Simulation summary

Task: estimate the TM result for SrLaSb2As2 in #38 (remark: doubtful: it includes the strain energy of another functional's geometry).
Answer: formation energy from the elements -0.95 eV per atom

Q: What does r2SCAN meta-GGA give for ordered YSn0.5Si0.5 in #11?
A: The elastic modulus c11 is 161 GPa, the elastic modulus c12 is 30.2 GPa, the elastic modulus c13 is 41.0 GPa, the elastic modulus c22 is 147 GPa, the elastic modulus c23 is 62.4 GPa and the elastic modulus c33 is 136 GPa.

Q: What does r2SCAN meta-GGA give for SnCdTeO6 in #150?
A: The average Cd Bader charge is 1.43 e, the average Sn Bader charge is 2.61 e, the average Te Bader charge is 3.45 e and the average O Bader charge is -1.25 e.

Q: What does r²SCAN+rVV10 give for a (100)-oriented surface of yttrium(III) selenide in #70?
A: The specific surface energy is 0.61 J m⁻².

Task: estimate the HSE06 hybrid DFT result for CdPt5 in #123.
Answer: calculated E_g 0.00 eV

Task: estimate the r2SCAN meta-GGA result for Y2Ti3Ge4 in P21/c.
Answer: magnetisation μ_0M 0.16 T and spin polarization P at the Fermi energy 6 %

Task: estimate the PET-OMat-S (machine-learned potential) result for NbZrSi2 in #11.
Answer: lowest zone-center optical phonon frequency (negative if imaginary) 146.7 cm-1

Task: estimate the r²SCAN+DMFT at 600 K with a fixed double counting result for FeSiB in #12 (double counting: fixed, kelvin: 600).
Answer: DMFT magnetic-ion character of the band-edge states (lesser of the two edge values, 0 if there is no gap or a broad band defines it) 0.00 %